Computed values

Compound	Space group	Theory	Result
Sn<sub>3</sub>AsTeS	P2<sub>1</sub>/m, No. 11	r2SCAN+rVV10	Sn 5s contribution to N(E<sub>F</sub>) in states per eV per Sn atom 0.13; Sn 5p contribution to N(E<sub>F</sub>) in states per eV per Sn atom 0.16; As 4s contribution to N(E<sub>F</sub>) in states per eV per As atom 0.027; As 4p contribution to N(E<sub>F</sub>) in states per eV per As atom 0.42; Te 5s contribution to N(E<sub>F</sub>) in states per eV per Te atom 0.022; Te 5p contribution to N(E<sub>F</sub>) in states per eV per Te atom 0.40
CrHf3S6	R-3	r2SCAN	Cr 3d contribution to N(E<sub>F</sub>) in states per eV per Cr atom 0.31; Hf 5d contribution to N(E<sub>F</sub>) in states per eV per Hf atom 0.55; S 3p contribution to N(E<sub>F</sub>) in states per eV per S atom 0.079
Y<sub>6</sub>Ge<sub>2</sub>PSe<sub>3</sub>	C2/m, No. 12	r2SCAN	Y 4d contribution to N(E<sub>F</sub>) in states per eV per Y atom 0.28; Ge 4s contribution to N(E<sub>F</sub>) in states per eV per Ge atom 0.001; Ge 4p contribution to N(E<sub>F</sub>) in states per eV per Ge atom 0.090; P 3p contribution to N(E<sub>F</sub>) in states per eV per P atom 0.041; Se 4p contribution to N(E<sub>F</sub>) in states per eV per Se atom 0.040
Ca3Zn2Al9	Immm	r2SCAN	Ca 3d contribution to N(E<sub>F</sub>) in states per eV per Ca atom 0.36; Zn 3d contribution to N(E<sub>F</sub>) in states per eV per Zn atom 0.012; Al 3p contribution to N(E<sub>F</sub>) in states per eV per Al atom 0.24
FeYLa<sub>2</sub>Ca	P4/mmm, No. 123	r2SCAN	Ca 3d contribution to N(E<sub>F</sub>) in states per eV per Ca atom 0.48; La 5d contribution to N(E<sub>F</sub>) in states per eV per La atom 0.85; La 4f contribution to N(E<sub>F</sub>) in states per eV per La atom 0.10; Y 4d contribution to N(E<sub>F</sub>) in states per eV per Y atom 0.90; Fe 3d contribution to N(E<sub>F</sub>) in states per eV per Fe atom 0.38
RuHfSc	Amm2, No. 38	r2SCAN	Sc 3d contribution to N(E<sub>F</sub>) in states per eV per Sc atom 0.56; Hf 5d contribution to N(E<sub>F</sub>) in states per eV per Hf atom 0.69; Ru 4d contribution to N(E<sub>F</sub>) in states per eV per Ru atom 0.24
InPt<sub>4</sub>B	C2/c, No. 15	r2SCAN	Pt 5d contribution to N(E<sub>F</sub>) in states per eV per Pt atom 0.30; In 5s contribution to N(E<sub>F</sub>) in states per eV per In atom 0.084; In 5p contribution to N(E<sub>F</sub>) in states per eV per In atom 0.23; B 2p contribution to N(E<sub>F</sub>) in states per eV per B atom 0.17
Cu<sub>13</sub>Pd<sub>2</sub>	P-1, No. 2	r2SCAN	Pd 4d contribution to N(E<sub>F</sub>) in states per eV per Pd atom 0.29; Cu 3d contribution to N(E<sub>F</sub>) in states per eV per Cu atom 0.11
Sc<sub>4</sub>P<sub>3</sub>Te	P6<sub>3</sub>/mmc, No. 194	r2SCAN	Sc 3d contribution to N(E<sub>F</sub>) in states per eV per Sc atom 0.34; P 3p contribution to N(E<sub>F</sub>) in states per eV per P atom 0.025; Te 5s contribution to N(E<sub>F</sub>) in states per eV per Te atom 0.002; Te 5p contribution to N(E<sub>F</sub>) in states per eV per Te atom 0.024
Nb5GaSi2	I4/mcm	r2SCAN	Nb 4d contribution to N(E<sub>F</sub>) in states per eV per Nb atom 0.38; Ga 4s contribution to N(E<sub>F</sub>) in states per eV per Ga atom 0.007; Ga 4p contribution to N(E<sub>F</sub>) in states per eV per Ga atom 0.043; Si 3p contribution to N(E<sub>F</sub>) in states per eV per Si atom 0.064
Rh<sub>3</sub>LaAs	I4mm, No. 107	r2SCAN	La 5d contribution to N(E<sub>F</sub>) in states per eV per La atom 0.20; La 4f contribution to N(E<sub>F</sub>) in states per eV per La atom 0.066; Rh 4d contribution to N(E<sub>F</sub>) in states per eV per Rh atom 0.61; As 4s contribution to N(E<sub>F</sub>) in states per eV per As atom 0.039; As 4p contribution to N(E<sub>F</sub>) in states per eV per As atom 0.25
CuPdBa<sub>2</sub>P<sub>2</sub>	P-6m2, No. 187	r2SCAN	Ba 5d contribution to N(E<sub>F</sub>) in states per eV per Ba atom 0.10; Pd 4d contribution to N(E<sub>F</sub>) in states per eV per Pd atom 0.23; Cu 3d contribution to N(E<sub>F</sub>) in states per eV per Cu atom 0.16; P 3p contribution to N(E<sub>F</sub>) in states per eV per P atom 0.32
Mo<sub>3</sub>Ta<sub>2</sub>Ti<sub>3</sub>	Immm, No. 71	r2SCAN	Ti 3d contribution to N(E<sub>F</sub>) in states per eV per Ti atom 1.18; Ta 5d contribution to N(E<sub>F</sub>) in states per eV per Ta atom 0.93; Mo 4d contribution to N(E<sub>F</sub>) in states per eV per Mo atom 0.98
MgIn2	P2/m	r2SCAN	In 5s contribution to N(E<sub>F</sub>) in states per eV per In atom 0.13; In 5p contribution to N(E<sub>F</sub>) in states per eV per In atom 0.34
ordered Zr<sub>0.25</sub>Ti<sub>0.75</sub>V<sub>2</sub>	Cm, No. 8	r2SCAN	Zr 4d contribution to N(E<sub>F</sub>) in states per eV per Zr atom 1.31; Ti 3d contribution to N(E<sub>F</sub>) in states per eV per Ti atom 1.83; V 3d contribution to N(E<sub>F</sub>) in states per eV per V atom 1.16
Y2RuPt	P4/mmm	r2SCAN	Y 4d contribution to N(E<sub>F</sub>) in states per eV per Y atom 0.21; Ru 4d contribution to N(E<sub>F</sub>) in states per eV per Ru atom 0.25; Pt 5d contribution to N(E<sub>F</sub>) in states per eV per Pt atom 0.091
In<sub>8</sub>Ba<sub>3</sub>Ge<sub>3</sub>	Immm, No. 71	r2SCAN	Ba 5d contribution to N(E<sub>F</sub>) in states per eV per Ba atom 0.41; In 5s contribution to N(E<sub>F</sub>) in states per eV per In atom 0.060; In 5p contribution to N(E<sub>F</sub>) in states per eV per In atom 0.30; Ge 4s contribution to N(E<sub>F</sub>) in states per eV per Ge atom 0.073; Ge 4p contribution to N(E<sub>F</sub>) in states per eV per Ge atom 0.43
MgCuSn	P63mc	r2SCAN	Cu 3d contribution to N(E<sub>F</sub>) in states per eV per Cu atom 0.13; Sn 5s contribution to N(E<sub>F</sub>) in states per eV per Sn atom 0.031; Sn 5p contribution to N(E<sub>F</sub>) in states per eV per Sn atom 0.97
Au<sub>3</sub>CuY<sub>2</sub>	P4mm, No. 99	r2SCAN	Y 4d contribution to N(E<sub>F</sub>) in states per eV per Y atom 0.56; Cu 3d contribution to N(E<sub>F</sub>) in states per eV per Cu atom 0.037; Au 5d contribution to N(E<sub>F</sub>) in states per eV per Au atom 0.034
Zn<sub>2</sub>Ir<sub>2</sub>Co<sub>2</sub>TiHf	P-4m2, No. 115	r2SCAN	Hf 5d contribution to N(E<sub>F</sub>) in states per eV per Hf atom 0.26; Ti 3d contribution to N(E<sub>F</sub>) in states per eV per Ti atom 0.36; Co 3d contribution to N(E<sub>F</sub>) in states per eV per Co atom 0.33; Ir 5d contribution to N(E<sub>F</sub>) in states per eV per Ir atom 0.21; Zn 3d contribution to N(E<sub>F</sub>) in states per eV per Zn atom 0.010
YZrTe3	P21/m	r2SCAN+rVV10	Y 4d contribution to N(E<sub>F</sub>) in states per eV per Y atom 0.075; Zr 4d contribution to N(E<sub>F</sub>) in states per eV per Zr atom 0.42; Te 5s contribution to N(E<sub>F</sub>) in states per eV per Te atom 0.002; Te 5p contribution to N(E<sub>F</sub>) in states per eV per Te atom 0.033
Bi<sub>2</sub>Pd<sub>2</sub>Sr	P4/nmm, No. 129	r2SCAN+rVV10	Sr 4d contribution to N(E<sub>F</sub>) in states per eV per Sr atom 0.37; Pd 4d contribution to N(E<sub>F</sub>) in states per eV per Pd atom 0.29; Bi 6s contribution to N(E<sub>F</sub>) in states per eV per Bi atom 0.049; Bi 6p contribution to N(E<sub>F</sub>) in states per eV per Bi atom 0.52
Sr<sub>5</sub>C<sub>4</sub>S	Cm, No. 8	r2SCAN	Sr 4d contribution to N(E<sub>F</sub>) in states per eV per Sr atom 0.53; C 2p contribution to N(E<sub>F</sub>) in states per eV per C atom 0.26; S 3p contribution to N(E<sub>F</sub>) in states per eV per S atom 0.035
Au<sub>5</sub>Ag<sub>2</sub>La<sub>4</sub>	P2/m, No. 10	r2SCAN	La 5d contribution to N(E<sub>F</sub>) in states per eV per La atom 1.08; La 4f contribution to N(E<sub>F</sub>) in states per eV per La atom 0.14; Ag 4d contribution to N(E<sub>F</sub>) in states per eV per Ag atom 0.042; Au 5d contribution to N(E<sub>F</sub>) in states per eV per Au atom 0.057
GaNiPd<sub>2</sub>	Fm-3m, No. 225	r2SCAN	Pd 4d contribution to N(E<sub>F</sub>) in states per eV per Pd atom 0.34; Ni 3d contribution to N(E<sub>F</sub>) in states per eV per Ni atom 1.12; Ga 4s contribution to N(E<sub>F</sub>) in states per eV per Ga atom 0.034; Ga 4p contribution to N(E<sub>F</sub>) in states per eV per Ga atom 0.39
TiGaSr<sub>2</sub>O<sub>6</sub>	Fm-3m, No. 225	r2SCAN	Sr 4d contribution to N(E<sub>F</sub>) in states per eV per Sr atom 0.035; Ga 4s contribution to N(E<sub>F</sub>) in states per eV per Ga atom 0.00; Ga 4p contribution to N(E<sub>F</sub>) in states per eV per Ga atom 0.010; Ti 3d contribution to N(E<sub>F</sub>) in states per eV per Ti atom 0.015; O 2p contribution to N(E<sub>F</sub>) in states per eV per O atom 0.65
CoSmC<sub>2</sub>	Cc, No. 9	r2SCAN	Sm 5d contribution to N(E<sub>F</sub>) in states per eV per Sm atom 0.14; Co 3d contribution to N(E<sub>F</sub>) in states per eV per Co atom 0.35; C 2p contribution to N(E<sub>F</sub>) in states per eV per C atom 0.060
SnGa<sub>6</sub>Mg	P4/mmm, No. 123	r2SCAN	Ga 4s contribution to N(E<sub>F</sub>) in states per eV per Ga atom 0.11; Ga 4p contribution to N(E<sub>F</sub>) in states per eV per Ga atom 0.28; Sn 5s contribution to N(E<sub>F</sub>) in states per eV per Sn atom 0.093; Sn 5p contribution to N(E<sub>F</sub>) in states per eV per Sn atom 0.31
RuMo<sub>4</sub>Nb<sub>5</sub>	P4/mmm, No. 123	r2SCAN	Nb 4d contribution to N(E<sub>F</sub>) in states per eV per Nb atom 0.31; Mo 4d contribution to N(E<sub>F</sub>) in states per eV per Mo atom 0.49; Ru 4d contribution to N(E<sub>F</sub>) in states per eV per Ru atom 0.41
CuPtHfSc	F-43m, No. 216	r2SCAN	Sc 3d contribution to N(E<sub>F</sub>) in states per eV per Sc atom 0.68; Hf 5d contribution to N(E<sub>F</sub>) in states per eV per Hf atom 1.03; Pt 5d contribution to N(E<sub>F</sub>) in states per eV per Pt atom 0.21; Cu 3d contribution to N(E<sub>F</sub>) in states per eV per Cu atom 0.13
Mg3CuAu4	P4/mmm	r2SCAN	Cu 3d contribution to N(E<sub>F</sub>) in states per eV per Cu atom 0.087; Au 5d contribution to N(E<sub>F</sub>) in states per eV per Au atom 0.051
MnAg<sub>6</sub>Se<sub>4</sub>	I-42m, No. 121	r2SCAN	Ag 4d contribution to N(E<sub>F</sub>) in states per eV per Ag atom 0.006; Mn 3d contribution to N(E<sub>F</sub>) in states per eV per Mn atom 0.014; Se 4p contribution to N(E<sub>F</sub>) in states per eV per Se atom 0.029